Calculated properties

Ni5SiS2 (I4/mmm) | r2SCAN+rVV10 | colour CIELAB (L*) 82 | colour CIELAB (a*) 1 | colour CIELAB (b*) 2 | colour CIELAB (C*) 2
tetragonal iron disilicide, Nb-for-Si substitution, substituted fraction x = 1/16 | HSE06 hybrid DFT (remark: doubtful: it includes the strain energy of another functional's geometry) | substitution energy 1.6 eV
cubic RuGe(110)/cubic Si(110) junction | r2SCAN+rVV10 with HSE06 band edges | valence offset (film less substrate) 0.354 eV | conduction offset (film less substrate) -0.212 eV
Fe2O(PO4) (C2/c) | r2SCAN+U | mean electron mass 1.30 electron masses
AlNdBa2O5 (P2_1), at T = 300 K | r2SCAN meta-GGA | lattice thermal conductivity within one 100 nm grain (a) 0.91 W/(m K) | lattice thermal conductivity within one 100 nm grain (b) 1.0 W/(m K) | lattice thermal conductivity within one 100 nm grain (c) 0.87 W/(m K)
NbV2O6 (P1) | r2SCAN+U | elastic constant (C44) 91.0 GPa | elastic constant (C55) 79.5 GPa | elastic constant (C66) 48.7 GPa | elastic constant (C14) 11.3 GPa | elastic constant (C15) 14.1 GPa | elastic constant (C16) -2.1 GPa
SrAl4O7 (C2/c), La on Sr's site, in the growth that favours it most | r2SCAN with HSE06 band edges (remark: further charges may be stable) | formation energy with Fermi level at valence band top (charge +1) -3.88 eV
Er2OS2 (P2_1/c) | r2SCAN meta-GGA | bulk over shear modulus 2.07 | longitudinal sound speed 4.78 km/s | transverse sound speed 2.59 km/s | mean sound speed 2.89 km/s | Debye temperature 325 K | minimum lattice thermal conductivity 0.79 W/(m K)
Zr2CdN (Cmcm), on the lattice of Zr2ZnN | r2SCAN meta-GGA | density of states within about 0.2 eV of the Fermi level 0.427 states/eV per atom | shear modulus (Hill average) 104.8 GPa | Young's modulus (Hill average) 267.9 GPa | Poisson's ratio (Hill average) 0.278 | longitudinal speed of sound in a polycrystal 6.440 km/s | transverse speed of sound in a polycrystal 3.572 km/s
Bi2InRbCs2 (Ibam) | r2SCAN+rVV10 | volume 46 Å³ per atom
Th2H2Se3 (Immm) | r2SCAN shifted to the HSE06 gap | calculated onset above band gap 0.64 eV | onset of direct absorption at 10 per μm 3.12 eV | direct absorption at 589 nm 0.75 per μm | efficiency of an ideal solar cell 0.5 μm thick by direct absorption 12.8 %
TlMg5Ag4 (P4/mmm), cell parameters taken from Ag4Mg5Al | SCAN+rVV10 (remark: doubtful: it relaxed to a cell whose proportions differ from the given one's by over 8%) | density of states within about 0.2 eV of the Fermi level 0.255 states/eV per atom